DFT results

Q: What does DFT-r2SCAN give for triclinic Pt3Co15Mo3NbTa2 (space group P1) (remark: doubtful)?
A: The unit-cell volume (Z = 1) is 297.6 Å³.

Task: estimate the DFT-PBE result for rhombohedral PtY2Te2 (space group R-3m).
Answer: conventional cell volume (hexagonal axes, 15 atoms) 492.0 Å³

Task: estimate the rVV10 result for monoclinic Si2H4O2SSe (space group Pc).
Answer: volume of the unit cell (20 atoms) 294.4 Å³

Task: estimate the r2SCAN+U result for tetragonal Co2NiF6 (space group P42/mnm).
Answer: volume of the conventional unit cell (Z = 2) 207.0 Å³

Q: What does PET-OMat-S (machine-learned potential) give for rhombohedral PtCoGe2Si2 (space group R-3m)?
A: The unit-cell volume (hexagonal axes) is 281.8 Å³ and the number of formula units Z is 3.

Task: estimate the optB88-vdW result for CsCl-type RhTi.
Answer: unit cell volume (2 atoms) 29.85 Å³ and volume per atom 14.93 Å³

Q: What does HSEsol give for hexagonal bismuth tellurochloride (BiTeCl) (space group P63mc)?
A: The cell volume V is 197.5 Å³ and the number of atoms in the cell is 6.

Task: estimate the DFT-r2SCAN result for LaIrSi3 (space group I4mm).
Answer: cell volume 181.5 Å³ and number of formula units Z 2

Q: What does DFT-PBEsol give for monoclinic Ga2ZnCu2Se5 (space group Cm)?
A: The unit cell volume (Z = 2) is 433.6 Å³.

Task: estimate the AM05 result for rhombohedral Li2Si (space group R-3m).
Answer: unit cell volume (hexagonal axes) 295.6 Å³ and number of formula units Z 6

Task: estimate the HSE06+D3 result for rhombohedral BaAs2O4 (space group R-3m).
Answer: unit-cell volume (hexagonal axes) 356.5 Å³ and number of formula units Z 3

Q: What does DFT-HSE06 give for orthorhombic Ru2ScBP (space group Cmcm)?
A: The unit-cell volume is 278.9 Å³, the number of atoms in the cell is 20 and the volume per atom is 13.95 Å³.

Q: What does r2SCAN+rVV10 give for tetragonal thallium tetrathiophosphate (Tl3PS4) (space group P-421c)?
A: The volume of the conventional unit cell (Z = 2) is 428.8 Å³.

Q: What does DFT-r2SCAN give for NiGaGe (space group F-43m)?
A: The volume of the conventional unit cell is 177.8 Å³ and the number of atoms in the cell is 12.

Q: What does DFT-r2SCAN give for orthorhombic ZnCd2Se3 (space group Imm2)?
A: The volume of the unit cell is 319.3 Å³ and the number of formula units Z is 2.

Task: estimate the r2SCAN+D4 result for t-tellurium.
Answer: volume of the conventional unit cell 104.6 Å³ and number of atoms in the cell 3

Task: estimate the DFT-PBEsol result for tetragonal Au8NiMnSc2 (space group I4/mmm).
Answer: unit-cell volume 401.2 Å³ and number of formula units Z 2

Task: estimate the DFT-r2SCAN result for tetragonal TiNa2GeO5 (space group P4/nmm).
Answer: volume of the unit cell (Z = 2) 226.8 Å³ and volume per atom 12.60 Å³

Q: What does DFT-r2SCAN give for tetragonal Pu3PaK4O12 (space group I4/mmm)?
A: The unit cell volume (40 atoms) is 632.4 Å³.

Q: What does r2SCAN+rVV10 give for AgIrBr4 (space group C2/m)?
A: The unit cell volume (Z = 2) is 305.0 Å³.

Q: What does DFT-PBE give for RhTe (space group P63/mmc)?
A: The volume of the conventional unit cell is 84.11 Å³, the number of formula units Z is 2 and the volume per atom is 21.03 Å³.

Task: estimate the DFT-r2SCAN result for cubic CoTi2 (space group Fd-3m).
Answer: cell volume V (Z = 32) 1402 Å³

Task: estimate the DFT-r2SCAN result for orthorhombic InTi3N (space group Cmcm).
Answer: conventional cell volume (20 atoms) 300.0 Å³

Task: estimate the WC result for orthorhombic Li2CsF3 (space group Immm).
Answer: unit cell volume 157.8 Å³, number of atoms in the cell 12 and volume per atom 13.15 Å³